Computed values

formula & system & theory & formation energy at the VBM for charge state +1 [eV] & formation energy at the VBM for charge state 0 [eV] \\
\hline
cubic iron diselenide & Se-site I, in the growth that favours it most & r2SCAN with HSE06 band edges & 1.45 & 3.02 \\